Computed values

| compound | symmetry | method | result |
|---|---|---|---|
| orthorhombic Au1 Ta6 V2 | Immm | HSE12s | unit cell volume (18 atoms) 304.6 Å³ |
| monoclinic C15H10F2N2O5 | Pc | r2SCAN+rVV10 | unit cell volume 643.3 Å³; number of formula units Z 2; volume per atom 9.460 Å³ |